{"formula": "MgTa2O6", "sg": "C2/m", "xc": "CHGNet 0.3.0+D3(BJ) (machine-learned potential)", "cell volume (18 atoms) [Å³]": 224.5}